Calculated properties

| Formula | Symmetry | Case | Method | Near-Fermi-level density of states (DOS, window half-width ≈ 0.2 eV) [states/eV per atom] | Average electron speed at the Fermi level [10⁵ m/s] | Hill shear modulus [GPa] | VRH Young's modulus [GPa] | C$_{11}$ [GPa] | C$_{12}$ [GPa] | measured |
|---|---|---|---|---|---|---|---|---|---|---|
| D022 TiAl3 | I4/mmm | at 1.5 GPa | DFT (PBEsol) | 0.426 | 4.661 | 95.32 | 225.1 | 209.9 | 95.74 | TiAl3 (tI8, I4/mmm) at ambient pressure: shear modulus = 93 GPa (polycrystal, average of single-crystal constants); TiAl3 (tetragonal, I4/mmm) at ambient pressure: C11 = 217.7 GPa (single crystal), C12 = 57.7 GPa (single crystal); TiAl3 (I4/mmm) at ambient pressure: Young's modulus = 220 GPa (nanoindentation) |